Calculated properties

r²SCAN+U run on MnIn(BF4)F2 [C2] finished: electron density-of-states effective mass = 0.61 m_e, effective density of states at the conduction band edge at 300 K = 1.2e+19 cm^-3, splitting between the lowest CB and the next like-spin CB = 0.90 eV, absolute energy difference between the majority- and minority-spin conduction band edges = 0.03 eV, mh* = 4.0 m_e, hole density-of-states effective mass = 4.4 m_e